First-principles data

rhombohedral BaBiO3 [R-3] (+1.6% uniaxial strain along [0001], other dimensions held) was studied in DFT (PBEsol), where its lowest optical phonon frequency at Γ (imaginary shown as negative) equals -46.67 cm-1.